{"compound": "WYSr2O6", "space_group": "C2/m, No. 12", "method": "r2SCAN+U shifted to the HSE06 gap", "calculated E_onset − Eg [eV]": 1.55, "optical absorption edge at 10 μm⁻¹ (direct transitions only) [eV]": 2.86, "589 nm absorption coefficient due to k-conserving transitions [per μm]": 0.29, "theoretical maximum power conversion efficiency of a 0.5 μm thick solar cell from direct absorption [%]": 7.8}
{"compound": "R-3m CdCN2(01-12) on Cmcm Ta3N5(110)", "method": "r2SCAN+rVV10 with HSE06 band edges", "VBO (CdCN2 − Ta3N5) [eV]": -0.559, "CBO (CdCN2 − Ta3N5) [eV]": 0.803}
{"compound": "Pd5BaSi2", "space_group": "Immm, No. 71", "method": "DFT-r2SCAN", "ε1 at 633 nm": -2.0, "dielectric loss factor ε″ at 633 nm wavelength": 16}
{"compound": "VNi2O4F", "space_group": "P21/c, No. 14", "method": "r2SCAN+U", "calculated minimum vertical gap between the valence and conduction bands [eV]": 3.07}
{"compound": "YMg2Sn2", "space_group": "Cmcm", "method": "DFT-r2SCAN", "Y 4d PDOS at EF (states/eV/Y atom)": 0.51, "Sn 5s PDOS at EF (states/eV/Sn atom)": 0.032, "Sn 5p PDOS at EF (states/eV/Sn atom)": 0.29}
{"compound": "ZnScCrO4", "space_group": "Imma", "system": "at 600 K", "method": "r2SCAN+U", "lattice thermal conductivity along the a axis [W/(m K)]": 11, "κ_lat (b axis) [W/(m K)]": 10, "LTC along the c-axis [W/(m K)]": 10}
{"compound": "HgZn5Se3Te3", "space_group": "P3m1, No. 156", "method": "DFT-r2SCAN", "median optical excitation energy [eV]": 4.849}
{"compound": "B2 AgMg", "space_group": "Pm-3m, No. 221", "method": "DFT-PBEsol", "isotropic shear modulus [GPa]": 31.7, "Young's modulus (isotropic average) [GPa]": 83.0, "ν (polycrystalline)": 0.311, "second-order elastic constant C11 [GPa]": 90.6, "second-order elastic constant C12 [GPa]": 64.3, "second-order elastic constant C13 [GPa]": 64.3, "measured": "C11 84 GPa (B2, single crystal, 298 K), C12 56 GPa (B2, single crystal, 298 K)"}
{"compound": "a-ZrO2 covered by Ta3Ag", "method": "r2SCAN with HSE06 band edges", "remark": "a learned potential made the glass; doubtful", "Schottky barrier height for holes [eV]": 4.004}
{"compound": "Cu2BaSb2", "space_group": "P4/nmm, No. 129", "method": "DFT-r2SCAN", "Vzz(Ba) [×10²¹ V/m²]": 2.72, "barium electric field gradient (EFG) asymmetry parameter": 0.00, "Ba quadrupolar coupling constant CQ (absolute value) [MHz]": 15.5, "highest-frequency Ba NQR line [MHz]": 7.76}
{"compound": "FeCoAs", "space_group": "P-62m", "method": "DFT-r2SCAN", "volume dependence of the magnetic moment, ∂ln m/∂ln V": 0.91, "B [GPa]": 160}
{"compound": "NaF3", "space_group": "R-3m, No. 166", "method": "vdW-DF2", "B0 [GPa]": 29}